LiTlNpCl6 [P-31c] was studied in r2SCAN+rVV10, where its effective DOS Nv (T = 300 K) equals 2.9e+20 per cm³, its splitting between the top valence band and the next same-spin band equals 0.00 eV and its E_VBM − E_VBM(opposite spin) equals 0.27 eV.
Within r2SCAN+U, Mn3O6W [R3] is found to have an effective DOS Nv (T = 300 K) of 5.8e+20 per cm³, a splitting between the top valence band and the next same-spin band of 0.07 eV and an E_VBM − E_VBM(opposite spin) of 0.10 eV.
F6IrSr [Fm-3m] was studied in r2SCAN, where its effective DOS Nv (T = 300 K) equals 1.4e+21 per cm³, its splitting between the top valence band and the next same-spin band equals 0.00 eV and its E_VBM − E_VBM(opposite spin) equals 0.26 eV.
MoNpO6Sr2 [P21/c] was studied in r2SCAN+U, where its effective DOS Nv (T = 300 K) equals 7.4e+19 per cm³, its splitting between the top valence band and the next same-spin band equals 0.05 eV and its E_VBM − E_VBM(opposite spin) equals 2.46 eV.
Rb2NiMnCl6 [R-3m] was studied in r2SCAN+U+rVV10, where its effective DOS Nv (T = 300 K) equals 2.8e+20 per cm³, its splitting between the top valence band and the next same-spin band equals 0.00 eV and its E_VBM − E_VBM(opposite spin) equals 0.47 eV.
Within r2SCAN+U, CoMnSc2O6 [P21/c] is found to have an effective DOS Nv (T = 300 K) of 9.4e+19 per cm³, a splitting between the top valence band and the next same-spin band of 0.00 eV and an E_VBM − E_VBM(opposite spin) of 0.12 eV.
CuC10O2N2H8S2 [P-1] was studied in r2SCAN+rVV10, where its effective DOS Nv (T = 300 K) equals 1.8e+20 per cm³, its splitting between the top valence band and the next same-spin band equals 0.21 eV and its E_VBM − E_VBM(opposite spin) equals 0.12 eV.
F10MnSr4 [I4/m] was studied in r2SCAN+U, where its effective DOS Nv (T = 300 K) equals 1.1e+21 per cm³, its splitting between the top valence band and the next same-spin band equals 0.00 eV and its E_VBM − E_VBM(opposite spin) equals 1.49 eV.